| formula | symmetry | theory | electron DOS mass m_de [m₀] | N_C (300 K) [cm⁻³] | energy separation to the next conduction band [eV] | effective hole mass [m₀] | m_dh* [m₀] | VB effective density of states at 300 K [cm⁻³] |
|---|---|---|---|---|---|---|---|---|
| (NH₄)₂S₅ | P2₁/c, no. 14 | r2SCAN+rVV10 | 2.1 | 7.8e+19 | 0.00 | 2.7 | 3.8 | 1.9e+20 |